Simulation summary

| crystal | space group | system | measured | theory | remark | heat of formation [eV atom⁻¹] |
|---|---|---|---|---|---|---|
| cubic AmCs2F6Na | #225 | - | - | r2SCAN | - | -3.37 |
| tetragonal BeHgTe2 | #122 | - | - | r2SCAN+rVV10 | - | -0.30 |
| YIn5I8 | C2 | - | - | r2SCAN+rVV10 | - | -0.78 |
| Au2Ni2AsP | P4mm | - | - | r2SCAN | - | -0.02 |
| CoSnF6 | I4/m | spins ferromagnetic | - | vdW-DF-cx | doubtful: it includes the strain energy of another functional's geometry | -2.20 |
| CsRb4SnP3 | C2/m | - | - | r2SCAN+rVV10 | - | -0.46 |
| triclinic AlCu2InS2Se2 | #1 | - | - | r2SCAN | - | -0.72 |
| monoclinic Mo2NbW4 | #8 | - | - | SevenNet-0 (machine-learned potential) | - | -0.10 |
| cubic Ca3Lu2O12Si3 | #230 | - | - | r2SCAN | - | -3.45 |
| monoclinic Mg4Se5Zn | #4 | - | - | r2SCAN | - | -1.34 |
| monoclinic Br8K2Sr3 | #12 | - | - | r2SCAN+rVV10 | - | -2.24 |
| LaNiAl | C2/m | - | - | vdW-DF2 | doubtful: it includes the strain energy of another functional's geometry | -0.51 |
| monoclinic CsKPtSTe2 | #11 | - | - | r2SCAN+rVV10 | - | -0.88 |
| NbRuSb half-Heusler | - | - | - | PBEsol | - | -0.41 |
| FrGa(SeO4)2 | C2/m | - | - | r2SCAN | - | -1.22 |
| monoclinic AcO4P | #14 | - | - | r2SCAN | - | -3.33 |
| SrGaN | P4/nmm | - | - | r2SCAN | - | -0.72 |
| MgAgPt3Si | R3m | - | - | PET-OMAD-S (machine-learned potential) | - | -0.60 |
| tetragonal CdHf2Zn | #123 | - | - | rev-vdW-DF2 | doubtful: it includes the strain energy of another functional's geometry | -0.10 |
| hexagonal Ni2YZn3 | #191 | - | - | r2SCAN | - | -0.41 |
| H3PO4 | P21/c | - | formation enthalpy -1279 kJ/mol (monoclinic) | r2SCAN+rVV10 | - | -1.64 |
| monoclinic CuHgSe2 | #14 | - | - | r2SCAN | - | -0.12 |
| Hf4ZnC3 | P63/mmc | - | - | MACE-MPA-0 (machine-learned potential) | - | -0.85 |
| monoclinic FeP6Pd | #12 | - | - | r2SCAN | - | -0.38 |
| monoclinic Ba4Bi3Lu3O18Sr2 | #8 | - | - | r2SCAN | - | -2.67 |
| hexagonal zirconium nitride (ZrN) | #189 | - | ZrN (cubic, Fm-3m): formation enthalpy -368.2 kJ/mol (298 K) | r2SCAN | - | -1.63 |
| Sr2CaUS6 | P21/c | - | - | r2SCAN+rVV10 | - | -2.02 |
| orthorhombic AgAu3Ca3 | #44 | - | - | r2SCAN | - | -0.69 |
| Hg2ZnTe3 | P-3m1 | - | - | r2SCAN | - | -0.10 |
| La2CoHfO6 | C2/m | - | - | r2SCAN+U | - | -3.34 |
| tetragonal MoNbRu4Ti2 | #123 | - | - | PBEsol | - | -0.31 |
| HfWSi2C4 | P3m1 | - | - | PET-OMAD-S (machine-learned potential) | - | 0.08 |